Computed values

Crystal  Space group  Functional  Remark  Top optical phonon [cm-1]
AgPS  Pnma  PET-OMat-S (machine-learned potential)  without LO-TO splitting  496